Simulation summary

We ran HSE06 on ordered Ga<sub>1.75</sub>Al<sub>0.25</sub>O<sub>3</sub> (P-1, #2) and found that its calculated bandgap energy is 4.38 eV. We ran HSE06+D3 on Er<sub>2</sub>SeS<sub>2</sub> (Immm, #71) (remark: 4f levels left out) and found that its calculated bandgap energy is 2.50 eV. When La5Ti5O17 (Pnnm) is calculated with HSE06, the calculated bandgap energy is 0.00 eV. When Ca<sub>4</sub>Mg<sub>2</sub>As<sub>2</sub>BiSb (Cm, #8) (under uniaxial strain of +1% in the [001] direction) is calculated with PBE0, the calculated bandgap energy is 2.24 eV.